Calculated properties

Mn3Pd4 in C2/m; GGA-PBEsol (remark: not the ground state); unit cell volume (14 atoms) 203.0 Å³
B4 ZnO; MACE-MPA-0 (machine-learned potential); unit cell volume 49.66 Å³; number of formula units Z 2
ZnSnBaSb$_2$ in Cmc2$_1$, No. 36; HSE03; unit cell volume 633.4 Å³; number of atoms in the cell 20
GaCuPdBa in R3m, No. 160; SevenNet-0 (machine-learned potential); unit cell volume (hexagonal axes, Z = 3) 284.3 Å³
Nb$_3$N in R-3c, No. 167; r²SCAN; unit cell volume (hexagonal axes, Z = 6) 357.4 Å³
Ti3Fe4Ge in I41/amd; GGA-PBE; unit cell volume 401.0 Å³; number of formula units Z 4
PF$_3$ in P2$_1$3, No. 198; HSE06+D3; unit cell volume (Z = 4) 304.8 Å³
Ca2HfSnPN3 in Pm; r²SCAN; unit cell volume (8 atoms) 125.9 Å³
Sn2Pb2S2TeSe in Pm; r²SCAN+rVV10; unit cell volume 228.2 Å³; number of formula units Z 1; volume per atom 28.52 Å³
Sn$_2$Rh in Pnma, No. 62; GGA-PBEsol; unit cell volume (12 atoms) 236.9 Å³
AuTi$_4$AsO$_2$ in P-6m2, No. 187; MACE-MPA-0 (machine-learned potential) (remark: doubtful: it relaxed to a cell whose proportions differ from the given one's by over 8%); unit cell volume (8 atoms) 105.0 Å³
L12 Ni$_3$Pt; WC; unit cell volume (Z = 1) 47.08 Å³
Ga$_2$Mn$_2$Bi$_2$O$_9$ in Pbam, No. 55; PBE+U; unit cell volume 424.2 Å³; number of atoms in the cell 30
NiY$_4$S$_3$ in Pm-3m, No. 221; r²SCAN; unit cell volume (Z = 1) 171.2 Å³
MgZn3S2Se2 in P3m1; GGA-PBEsol; unit cell volume (8 atoms) 173.0 Å³
AlIn$_2$BN$_4$ in P-6m2, No. 187; GGA-PBEsol; unit cell volume (8 atoms) 96.79 Å³
SnCoMg$_4$ in Immm, No. 71; r²SCAN; unit cell volume 493.7 Å³; number of atoms in the cell 24
β-Nb$_2$N; PET-MAD-S 1.6 (machine-learned potential); unit cell volume (Z = 3) 121.8 Å³
CdLaSi$_2$ in P-3m1, No. 164; GGA-PBEsol; unit cell volume 178.9 Å³; number of formula units Z 2
SnPb in Pm-3m, No. 221; r²SCAN; unit cell volume (2 atoms) 58.13 Å³; volume per atom 29.07 Å³
TiRu$_2$Ge in P4/mmm, No. 123; r²SCAN; unit cell volume (Z = 1) 55.84 Å³; volume per atom 13.96 Å³
SnCaSc$_2$O$_6$ in R3, No. 146; LDA; unit cell volume (hexagonal axes, Z = 3) 362.3 Å³
Ag$_2$TeS in P1, No. 1; r²SCAN+rVV10; unit cell volume 188.9 Å³; number of formula units Z 2; volume per atom 23.61 Å³
FeCo in P2$_1$/m, No. 11; MEAM (force field); unit cell volume 45.78 Å³; number of formula units Z 2
Be in P6$_3$/mmc, No. 194; CHGNet 0.3.0 (machine-learned potential); unit cell volume (2 atoms) 16.18 Å³
CuTaAl6 in P4/mmm; r²SCAN; unit cell volume 121.8 Å³; number of formula units Z 1; volume per atom 15.22 Å³
ordered Si$_{0.5}$Ge$_{0.5}$ in Pm, No. 6; Tersoff (force field); unit cell volume 170.2 Å³; number of atoms in the cell 8
In$_2$ScN$_3$ in Cmc2$_1$, No. 36; MACE-MPA-0 (machine-learned potential); unit cell volume 375.0 Å³; number of formula units Z 4
AuRbSe$_2$O$_8$ in P-1, No. 2; r²SCAN; unit cell volume (Z = 1) 194.1 Å³
Ti$_3$ZrTe$_8$ in R-3m, No. 166; rVV10; unit cell volume (hexagonal axes) 1070 Å³; number of formula units Z 3
Al$_2$Pt$_2$LaSc in P-3m1, No. 164; HSE06; unit cell volume (Z = 1) 120.9 Å³
AlIn$_3$As$_3$Sb in Pmm2, No. 25; GGA-PBEsol; unit cell volume 227.1 Å³; number of formula units Z 1